r²SCAN gives hexagonal AlMgLa (#194) a cell volume (Z = 2) of 158.0 Å³ and a volume per atom of 26.34 Å³.
r²SCAN predicts that Sc4Sb2AsP (P2/m) has a cell volume of 179.0 Å³, a number of formula units Z of 1 and a volume per atom of 22.37 Å³.
r²SCAN predicts that orthorhombic CoVNb (#38) has a cell volume (Z = 8) of 334.3 Å³ and a volume per atom of 13.93 Å³.
r²SCAN gives tetragonal PuYLi2F8 (#82) a cell volume (Z = 2) of 301.2 Å³ and a volume per atom of 12.55 Å³.
vdW-DF3-opt1 gives orthorhombic Pd6WTa (#65) a cell volume (16 atoms) of 238.6 Å³.
r²SCAN predicts that orthorhombic Zn2Mg2S3Te (#38) has a cell volume of 374.3 Å³ and a number of formula units Z of 2.
PBE predicts that cubic GaCoRh2 (#225) has a cell volume (16 atoms) of 215.2 Å³.
PBEsol predicts that tetragonal Zn2Cu4Y (#139) has a cell volume (Z = 2) of 198.3 Å³.
r²SCAN predicts that trigonal kalsilite (AlKSiO4) has a cell volume of 201.3 Å³ and a number of atoms in the cell of 14.
r²SCAN+rVV10 gives monoclinic Zn12CdMg11O24 (#6) a cell volume (Z = 1) of 570.2 Å³ and a volume per atom of 11.88 Å³.
PBEsol+U gives spinel dilithium molybdate a cell volume (56 atoms) of 591.3 Å³.
SevenNet-0 (machine-learned potential) predicts that monoclinic ordered Co2Hf0.5Zr0.5Si2 (#12) has a cell volume of 269.7 Å³ and a number of atoms in the cell of 20.
r²SCAN+rVV10 gives monoclinic ZnO2C2N2 (#12) a cell volume of 170.4 Å³ and a number of formula units Z of 2.
PET-MAD-S 1.6 (machine-learned potential) gives rhombohedral magnesium hexafluorostannate (MgSnF6) (#148) a cell volume (hexagonal axes) of 270.6 Å³, a number of atoms in the cell of 24 and a volume per atom of 11.27 Å³.
PBE0 gives trigonal Nb4Sr5O15 (#165) a cell volume (Z = 2) of 636.0 Å³.
r²SCAN gives tetragonal BeCo2ReTi2 (#123) a cell volume of 75.42 Å³ and a number of atoms in the cell of 6.
MACE-MPA-0 (machine-learned potential) gives trigonal Ni12Hf2Si7 (#147) a cell volume (Z = 1) of 261.5 Å³.
PBEsol predicts that Sc3InN4 (C2/m) has a cell volume of 184.7 Å³, a number of formula units Z of 2 and a volume per atom of 11.54 Å³.
r²SCAN+rVV10 predicts that CH2N4 (P1) has a cell volume of 70.07 Å³ and a number of formula units Z of 1.
r²SCAN-L predicts that MoSi2-type Al2Os has a cell volume (6 atoms) of 83.04 Å³.
PET-OMAD-S (machine-learned potential) gives WSiN2 (P3m1) a cell volume (4 atoms) of 41.58 Å³.
PET-OMat-S (machine-learned potential) predicts that tetragonal Cu4Au5Mg (#123) has a cell volume (10 atoms) of 154.6 Å³.
LDA gives Sb3GaSe2S2Te2 (Cm) a cell volume (Z = 2) of 528.6 Å³.
PBEsol predicts that monoclinic Al2B2AsBi3 (#5) has a cell volume (Z = 2) of 374.4 Å³ and a volume per atom of 23.40 Å³.